Within HSE06, rhombohedral CdZnTlBO3Cl2 (R3, #146) (0.5 GPa) is found to have a volume of 23.1 Å³/atom.
Within r2SCAN+rVV10, tetragonal NdPbO (P4/nmm, #129) is found to have a volume of 22.7 Å³/atom.